Calculations on the point defect Br_Cl in Cl9Cs5Nb2S4 [Immm, No. 71] (site 2b at 0 0.5 0.5, in the growth that favours it most) with r²SCAN+rVV10 with HSE06 band edges yield a formation energy in the 0 charge state with the Fermi level at the valence band maximum of 0.17 eV.
Calculations on the point defect P_Ge in AuGe4Rb3 [Pmmn, No. 59] (site 4f at 0.55 0.25 0.56, in the growth that favours it most) with r²SCAN with HSE06 band edges (remark: further charges may be stable) yield a formation energy in the +1 charge state with the Fermi level at the valence band maximum of -0.23 eV.